Simulation summary

HSE predicts that cubic Mn3B7O13Cl boracite has a magnitude of the largest Mn magnetic moment within atomic spheres of 4.22 μB. r²SCAN+rVV10 and r²SCAN predicts that AsS2 (P21, monoclinic) has a mean energy of the longitudinal polar phonons of 26 meV. r²SCAN predicts that CaPt2Zn5 (Immm) has an electronic density of states N(E_F) with SO coupling of 0.36 per eV per atom and a cohesive energy with SOC of 2.96 eV/atom. r²SCAN gives ZrCoAl (Pnma, orthorhombic) a modulus of the cobalt nuclear quadrupole coupling e²Qq/h of 51.3 MHz, a frequency of the uppermost Co NQR line of 9.89 MHz, a principal component of the electric field gradient at the aluminum site of -1.48 ×10²¹ V/m², a η_Q(Al) of 0.71, a modulus of the aluminum nuclear quadrupole coupling e²Qq/h of 5.24 MHz and a frequency of the uppermost Al NQR line of 1.46 MHz. r²SCAN+rVV10 gives CuGaSnSe4 (I-4) an atomic volume of 25 Å^3/atom. r²SCAN gives Y3CoSn (P21/m, monoclinic) a number of electrons in occupied 5p states per Sn atom of 3.3 and a band center ε_5p − E_F of occupied Sn states of -2.10 eV. r²SCAN predicts that SrMgPtAg (R3m, rhombohedral) has a volume-specific absorption cross-section σ_abs/V of a small sphere in H₂O (400–700 nm) of 28 μm²/μm³ and a volume-specific absorption cross-section σ_abs/V of a small sphere in H₂O (700–1350 nm) of 6.5 μm²/μm³. r²SCAN+rVV10 gives ZnSiP (Cm) (at 300 K) an a-axis lattice thermal conductivity of 14 W/(m K), a lattice thermal conductivity along the b axis of 19 W/(m K) and a lattice thermal conductivity along the c axis of 3.2 W/(m K). r²SCAN gives Zr3Ti3Al2Si (P-62m) (on the lattice of Zr3Ti3Sn2Si) an avg. NN distance r_NN of 2.757 angstrom and an Al-site bond length averaged over the 9 nearest neighbours of 2.915 angstrom. r²SCAN + spin-orbit coupling predicts that holes in Sc3OsC4 (C2/m, monoclinic) (remark: The undoped crystal's own electrons and holes change the coefficient by 10 μV/K or more up to 10²¹ per cm³ at 300 K, up to 10²¹ at 600 K and up to 10²¹ at 900 K, and the second set's often at heavier doping and lower temperature too. Those values hang on the overlap, and on giving electrons and holes the same relaxation time. r2SCAN can close a real gap. HSE06 gives these bands no gap) has a thermopower at 600 K for a doping level of 1e+18 cm⁻³ of 23 uV/K, a thermopower at 600 K for a doping level of 1e+19 cm⁻³ of 23 uV/K, a thermopower at 600 K for a doping level of 1e+20 cm⁻³ of 23 uV/K and a thermopower at 600 K for a doping level of 1e+21 cm⁻³ of 20 uV/K. r²SCAN+rVV10 with HSE06 band edges gives trigonal Ag2F(01-11) deposited on tetragonal AgGaSe2(101) (remark: this method failed a lab check: a barrier's change between two metals on one substrate) an electron injection barrier of 0.37 eV and a hole injection barrier of 1.02 eV. r²SCAN+rVV10 gives C14H19NO2 (P21, monoclinic) a number of electrons in occupied 2p states per N atom of 3.7 and a centroid of the occupied N 2p PDOS (E_VBM = 0) of -6.38 eV. evGW0@r²SCAN predicts that PbZnSe2 (I-42d) has a computed band gap of 1.5 eV. r²SCAN with HSE06 band edges gives the v_B defect in Li3BN2 (P21/c, monoclinic) (remark: further charges may be stable) an unpaired electron number in the q = +3 state of 0.00, an unpaired electron number in the q = +2 state of 1, an unpaired electron number in the q = +1 state of 2, an unpaired electron number in the q = 0 state of 1, an unpaired electron number in the q = -1 state of 0.00 and an unpaired electron number in the q = -3 state of 0.00. r²SCAN predicts that SrZrGe2O7 (C2, monoclinic) has a wavenumber of the highest-lying longitudinal polar phonon of 884 cm^-1. r²SCAN+rVV10 gives a tetragonal Zr9S2(101)/trigonal CaMg2Sb2(0001) junction a minimum distance across the interface d_min of 2.57 angstrom and an interface dipole barrier of 0.415 eV. r²SCAN predicts that half-Heusler GdNiBi has a K/μ of 1.65, a longitudinal sound velocity of 3.87 km s⁻¹, a shear-wave speed c_s of 2.24 km s⁻¹, an average sound velocity of 2.49 km s⁻¹, a Debye temp. of 261 K and a minimal lattice thermal conductivity (k_min) of 0.58 W/(m K). r²SCAN gives Ba2Sr3In4 (P-3m1) an elastic modulus c11 of 46.0 GPa, an elastic modulus c12 of 19.8 GPa, an elastic modulus c13 of 13.3 GPa, an elastic modulus c33 of 30.7 GPa, an elastic modulus c44 of 9.3 GPa and an elastic modulus c14 of 7.1 GPa. r²SCAN+rVV10 predicts that MnPSe4 (C2/m, monoclinic) (at 300 kelvin) (remark: metallic, and in good metals electrons carry most of the heat; the lattice part leaves out scattering by electrons, so may be too high) has an a-axis lattice thermal conductivity of 1.8 W/(m K), a lattice thermal conductivity along the b axis of 12 W/(m K) and a lattice thermal conductivity along the c axis of 15 W/(m K). r²SCAN + spin-orbit coupling gives Zr2FeRu5B2 (P4/mbm, tetragonal) a m_orb(Fe) for M ∥ c of 0.052 μB. r²SCAN+rVV10 gives P2TeO6F2 (P-3, trigonal) a K_0 of 25 GPa. r²SCAN+rVV10 gives a cubic ZrC(100)/cubic ScPtSb(110) junction a minimum distance across the interface d_min of 2.30 angstrom and an interface dipole barrier of 0.16 eV. r²SCAN predicts that NaRhSeS (R3m, rhombohedral) has a formation enthalpy of -0.9 eV/atom. r²SCAN+rVV10 with HSE06 band edges gives the Nb_Mo defect in W2MoSe6 (P-6m2, hexagonal) (optimal growth conditions for forming the defect) an E_f(q = 0, E_F = E_VBM) of 0.35 eV and an E_f(q = -1, E_F = E_VBM) of 0.46 eV.